DFT results

r2SCAN meta-GGA gives Hf5MgRu6 (Immm) a unit cell volume (24 atoms) of 395.5 Å³.
rev-vdW-DF2 gives Mo2S4Se2V (P3m1) a unit cell volume (Z = 1) of 171.4 Å³.
DFT (PBE) predicts that GePd2Si (Pmc21) has a unit cell volume of 126.7 Å³, a number of atoms in the cell of 8 and a volume per atom of 15.83 Å³.
AM05 gives In2K2S3Te (C2) a unit cell volume of 516.3 Å³ and a number of formula units Z of 2.